First-principles data

Fm-3m Al(111) on R-3 ZnPdF6(01-12) / r2SCAN+rVV10 / shortest distance across the interface 1.66 Å / potential step due to the interface dipole -3.91 eV
Ta2N (P63/mmc) / r2SCAN meta-GGA / density 15.53 g/cm^3 / average distance from each atom to its closest neighbor 2.225 Å / a-axis lattice constant 2.933 Å / unit-cell parameter c 10.79 Å / average distance from the Ta site to its 3 nearest neighbors 2.225 Å [measured: Ta2N (hexagonal): density = 15.81 g/cm³]
intermetallic NiPd3Au2 (Cmmm) / r2SCAN meta-GGA / first-neighbor distance r(Ni–Pd) 2.61 Å / first-neighbor distance r(Pd–Au) 2.69 Å / shortest Au–Au bond length 2.81 Å
WSe2 (tungsten diselenide) (P6_3mc) / r2SCAN+rVV10 and r2SCAN (remark: signs depend on the cell's orientation) / piezoelectric constant e15 -0.01 C/m2 / piezoelectric constant e31 0.00 C/m2 / piezoelectric constant e33 -0.04 C/m2